r²SCAN predicts that InGa3 in P63/mmc has an E_hull of 150 meV per atom, a cohesion energy of 2.58 eV atom⁻¹, a D(EF) of 0.42 per eV per atom, a γ_band of 3.92 mJ/(mol K²) and a theoretical density of 6.63 g/cm^3.

r²SCAN gives monoclinic Y3Mg4Cu2 in C2/m an E_hull of 98 meV per atom, a cohesion energy of 3.07 eV atom⁻¹, a D(EF) of 0.61 per eV per atom, a γ_band of 12.87 mJ/(mol K²) and a theoretical density of 3.81 g/cm^3.

r²SCAN+rVV10 gives triclinic ZnGa2Te2Se2 in P1 a constant-volume heat capacity (Cv, 50 K) of 65.8 J/(mol K), a constant-volume heat capacity (Cv, 100 K) of 121.1 J/(mol K), a constant-volume heat capacity (Cv, 200 K) of 157.5 J/(mol K), a constant-volume heat capacity (Cv, 298 K) of 166.6 J/(mol K), a constant-volume heat capacity (Cv, 600 K) of 172.2 J/(mol K) and a constant-volume heat capacity (Cv, 1000 K) of 173.6 J/(mol K).

r²SCAN predicts that rhombohedral Sc2O3 in R-3c has a constant-volume heat capacity (Cv, 50 K) of 6.0 J/(mol K), a constant-volume heat capacity (Cv, 100 K) of 29.0 J/(mol K), a constant-volume heat capacity (Cv, 200 K) of 73.0 J/(mol K), a constant-volume heat capacity (Cv, 298 K) of 95.0 J/(mol K), a constant-volume heat capacity (Cv, 600 K) of 116.0 J/(mol K) and a constant-volume heat capacity (Cv, 1000 K) of 121.5 J/(mol K). As measured, Sc2O3 (Mn2O3 type, Ia-3) has a heat capacity of 94.2 J/(mol K) (298 K).

r²SCAN gives rhombohedral Hf2ZnN in R-3m an E_hull of 87 meV per atom, a cohesion energy of 5.79 eV atom⁻¹, a D(EF) of 0.33 per eV per atom, a γ_band of 3.12 mJ/(mol K²), a theoretical density of 11.78 g/cm^3 and a formation energy E_f calculated with spin–orbit coupling (SOC) of -1.048 eV atom⁻¹.

PET-MAD, harmonic, on a structure that the potential relaxed and DFT didn't gives monoclinic CuNbO4 in P21/m an ω_upper/ω_lower of the lowest phonon gap (MLIP, 1 if none) of 1.05, a ZPE (MLIP) of 72.7 meV per atom and a S_vib (298 K, MLIP) of 108.0 J/(mol K).

PBEsol+DMFT gives tetragonal ordered YTa0.5Nb0.5Sn in P-4m2 a coefficient of the T-linear term in the electronic heat capacity of 9.459 mJ/(mol K²).

r²SCAN+rVV10 gives Cd(CH4N2S)2(SCN)2 in P-1 a phonon contribution to the entropy (T = 50 K) of 55 J/(mol K), a phonon contribution to the entropy (T = 100 K) of 143 J/(mol K), a phonon contribution to the entropy (T = 200 K) of 281 J/(mol K), a phonon contribution to the entropy (T = 298 K) of 391 J/(mol K), a phonon contribution to the entropy (T = 600 K) of 642 J/(mol K) and a phonon contribution to the entropy (T = 1000 K) of 867 J/(mol K).

r²SCAN gives hexagonal Ti2AlN in P63/mmc a constant-volume heat capacity (Cv, 50 K) of 4.8 J/(mol K), a constant-volume heat capacity (Cv, 100 K) of 27.2 J/(mol K), a constant-volume heat capacity (Cv, 200 K) of 62.4 J/(mol K), a constant-volume heat capacity (Cv, 298 K) of 78.4 J/(mol K), a constant-volume heat capacity (Cv, 600 K) of 93.6 J/(mol K) and a constant-volume heat capacity (Cv, 1000 K) of 97.6 J/(mol K).

r²SCAN predicts that Tb2Rh3Si5 in C2/c has an E_hull of 0.0 meV per atom, a D(EF) of 0.38 per eV per atom, a γ_band of 9.0 mJ/(mol K²) and a theoretical density of 7.82 g/cm^3.

r²SCAN predicts that Ca2Pt6BP in Pmmn has an E_hull of 52 meV per atom, a cohesion energy of 5.62 eV atom⁻¹, a D(EF) of 0.33 per eV per atom, a γ_band of 7.7 mJ/(mol K²), a theoretical density of 12.56 g/cm^3 and a formation energy E_f calculated with spin–orbit coupling (SOC) of -0.795 eV atom⁻¹.

r²SCAN predicts that rhombohedral Cu3Au3Ga2 in R32 has an E_hull of 85 meV per atom, a cohesion energy of 3.50 eV atom⁻¹, a D(EF) of 0.25 per eV per atom, a γ_band of 4.72 mJ/(mol K²), a theoretical density of 12.76 g/cm^3 and a formation energy E_f calculated with spin–orbit coupling (SOC) of -0.057 eV atom⁻¹.

r²SCAN gives orthorhombic CaNi2Al8 in Pbam an E_hull of 0.0 meV per atom, a cohesion energy of 4.05 eV atom⁻¹, a D(EF) of 0.31 per eV per atom, a γ_band of 7.9 mJ/(mol K²) and a theoretical density of 3.50 g/cm^3.

r²SCAN gives tetragonal ordered CuIn0.5Al0.5Se2 in I-4 a constant-volume heat capacity (Cv, 50 K) of 35.2 J/(mol K), a constant-volume heat capacity (Cv, 100 K) of 65.6 J/(mol K), a constant-volume heat capacity (Cv, 200 K) of 87.6 J/(mol K), a constant-volume heat capacity (Cv, 298 K) of 93.6 J/(mol K), a constant-volume heat capacity (Cv, 600 K) of 98.0 J/(mol K) and a constant-volume heat capacity (Cv, 1000 K) of 99.2 J/(mol K).

PBEsol+DMFT gives cubic NbW3 in Fm-3m a coefficient of the T-linear term in the electronic heat capacity of 3.672 mJ/(mol K²).

r²SCAN+U gives rhombohedral Ni3Cr2Ti(PO4)6 in R3 an E_hull of 120 meV per atom, a D(EF) of 0.24 per eV per atom, a γ_band of 20.2 mJ/(mol K²) and a theoretical density of 3.56 g/cm^3.